crystal; space group; functional; result
Mg1 O6 Sn4 Zn1; Cm; rVV10; unit cell volume (24 atoms) 441.5 Å³
Hf4Zn3; P6/mmm; DFT-PBEsol; "conventional cell volume 124.0 Å³; number of formula units Z 1"
K2MgCoH6; P-3m1; DFT-PBEsol; "volume of the unit cell 137.2 Å³; number of atoms in the cell 10"
O4 Sr2 W1; I4/mmm; vdW-DF3-opt2; cell volume V (14 atoms) 197.6 Å³
Au1 Zn1; P31m; DFT-r2SCAN; cell volume (Z = 9) 281.7 Å³
B3 C1 Nb2 Ta2 W4; Cm; DFT-PBEsol; unit cell volume (Z = 2) 320.9 Å³
O8 Si1 Ti1 Zr2; I-4m2; DFT-PBE; "volume of the unit cell (24 atoms) 285.3 Å³; volume per atom 11.89 Å³"
Ba1 F6 Ir1; R-3m; SevenNet-l3i5 (machine-learned potential); unit cell volume (hexagonal axes, 24 atoms) 372.4 Å³
Hf1 Li1 S6 Sc1 Zr1; C2; r²SCAN+rVV10; unit-cell volume (20 atoms) 424.4 Å³
Bi1 Mg2 P3 Si2; C2; PET-OMat-S (machine-learned potential); "unit cell volume (16 atoms) 379.1 Å³; volume per atom 23.69 Å³"
Co2 Ge2 La1; I4/mmm; PET-OMat-S (machine-learned potential); "cell volume (Z = 2) 173.0 Å³; volume per atom 17.30 Å³"
B3 Fe1 Mn2 Nb3; Cmcm; DFT-r2SCAN; "cell volume (Z = 4) 437.0 Å³; volume per atom 12.14 Å³"
In1 Pt5 Si1; P4/mmm; DFT-PBEsol; "unit cell volume 109.8 Å³; number of atoms in the cell 7; volume per atom 15.68 Å³"
Ga1 I3 In1; R-3; r²SCAN+rVV10; "unit cell volume (hexagonal axes) 1210 Å³; number of formula units Z 6; volume per atom 40.32 Å³"
Li2AgSn; Fm-3m; DFT (LDA); "conventional cell volume 250.8 Å³; number of formula units Z 4"
Al4B6O15; R3; r²SCAN0; "volume of the unit cell (hexagonal axes) 721.5 Å³; number of formula units Z 3"
C2 Cr3 N2 Ni3; Cm; SevenNet-0 (machine-learned potential); "volume of the conventional unit cell 177.9 Å³; number of formula units Z 2"
GdIrH2; Cmcm; DFT-r2SCAN; "volume of the unit cell 200.0 Å³; number of formula units Z 4"
SnHgS2; P-3m1; DFT-PBEsol; "volume of the conventional unit cell 100.5 Å³; number of formula units Z 1"
As1 Eu1 Ni5 P2; Cmcm; PBE+U; "volume of the conventional unit cell (36 atoms) 505.4 Å³; volume per atom 14.04 Å³"
Al1 In1 Se3; R3c; MACE-MPA-0 (machine-learned potential); "unit cell volume (hexagonal axes) 701.2 Å³; number of formula units Z 6"
YFeF6; Fm-3m; r²SCAN+U; unit cell volume (32 atoms) 554.6 Å³
O3 Y2; Pmma; DFT-r2SCAN; unit cell volume (Z = 2) 149.8 Å³
C1 O4 Si1; F-43m; DFT-PBEsol; "unit cell volume 321.1 Å³; number of atoms in the cell 24"